Simulation summary

Formula & Symmetry & Theory & Result \\
\hline
PrAuSb$_{2}$ & P4/nmm & r2SCAN+rVV10 & volume of the unit cell 203.8 Å³; number of formula units Z 2; volume per atom 25.48 Å³ \\
GdGa$_{2}$ & P6/mmm & r2SCAN & unit-cell volume (3 atoms) 63.81 Å³ \\
Ga$_{2}$SeS & P2/m & r2SCAN+rVV10 & volume of the conventional unit cell 375.0 Å³; number of atoms in the cell 16 \\
Rb2SrOsO6 & Fm-3m & r2SCAN & conventional cell volume 643.3 Å³; number of formula units Z 4 \\
HgZn$_{3}$S$_{3}$Se & R3m & Stillinger-Weber (force field) & unit cell volume (hexagonal axes) 523.0 Å³; number of formula units Z 3; volume per atom 21.79 Å³ \\
SnAl6 & C2/m & PBEsol & cell volume V 250.3 Å³; number of formula units Z 2 \\
SrLaZnTaO6 & F-43m & PBEsol+U & unit cell volume 506.2 Å³; number of atoms in the cell 40 \\
Cu$_{2}$MgSiO$_{4}$ & P$\bar{3}$m1 & MACE-MPA-0 (machine-learned potential) & cell volume (8 atoms) 87.00 Å³; volume per atom 10.87 Å³ \\
WIr$_{2}$Cu & P4/mmm & r2SCAN & unit cell volume 55.89 Å³; number of atoms in the cell 4; volume per atom 13.97 Å³ \\
PtSeO5 & P3 & r2SCAN+rVV10 & unit cell volume 556.5 Å³; number of formula units Z 6 \\
LiZnN & F$\bar{4}$3m & r2SCAN & unit cell volume 115.1 Å³; number of formula units Z 4 \\
CrSeI & I4$_{1}$md & PBE & cell volume (Z = 8) 643.4 Å³ \\
TaMoN$_{2}$ & P$\bar{6}$m2 & rev-vdW-DF2 & unit cell volume (Z = 1) 41.81 Å³ \\
NiCuIn$_{4}$ & I422 & MACE-MPA-0 (machine-learned potential) & unit-cell volume 232.7 Å³; number of atoms in the cell 12 \\
YSc$_{3}$In$_{2}$P$_{6}$ & C2/m & LDA & unit cell volume 466.0 Å³; number of atoms in the cell 24; volume per atom 19.42 Å³ \\
SnPbO$_{2}$ & Cmc2$_{1}$ & rev-vdW-DF2 & unit-cell volume 291.7 Å³; number of formula units Z 4 \\